First-principles data

- GaSn2 intermetallic (R-3m): r2SCAN worst-axis resistivity scaling figure of merit ρ0 × λ 7.89 ×10⁻¹⁶ Ω m²
- Sr2Rh4BiSb3 (strontium rhodium bismuth antimonide) (P-4m2): r2SCAN worst-axis resistivity scaling figure of merit ρ0 × λ 70.1 ×10⁻¹⁶ Ω m²
- Sr3Sn13 intermetallic (Amm2): r2SCAN worst-axis resistivity scaling figure of merit ρ0 × λ 39.4 ×10⁻¹⁶ Ω m²
- W2Mo3Si3 (Ibam): r2SCAN worst-axis resistivity scaling figure of merit ρ0 × λ 17.8 ×10⁻¹⁶ Ω m²
- Sr2Au3ZnGe4 (strontium gold zinc germanide) (P-4m2): r2SCAN worst-axis resistivity scaling figure of merit ρ0 × λ 34.5 ×10⁻¹⁶ Ω m²
- Zr9Al4O3 (P63/mmc): r2SCAN worst-axis resistivity scaling figure of merit ρ0 × λ 37.4 ×10⁻¹⁶ Ω m²
- Ti5Si2P (I4/mcm): r2SCAN worst-axis resistivity scaling figure of merit ρ0 × λ 18.7 ×10⁻¹⁶ Ω m²
- La4InGa2 (R-3m): r2SCAN worst-axis resistivity scaling figure of merit ρ0 × λ 24.0 ×10⁻¹⁶ Ω m²